Simulation summary

Tl2NiFeF6 [I4/mmm]
functional: r2SCAN+U
mean atomic spin moment of nickel including its induced spin density: 2 Bohr magnetons
mean atomic spin moment of iron including its induced spin density: 4 Bohr magnetons